First-principles data

crystal & space group & method & result \\
\hline
diamond(110) covered by In & - & r2SCAN & interface energy 4.08 J/m² \\
O$_6$Sc$_2$SrZr & P4/mmm, no. 123 & MACE-MPA-0 (machine-learned potential) & lowest optical phonon at the zone centre (negative if imaginary) -247.0 cm⁻¹ \\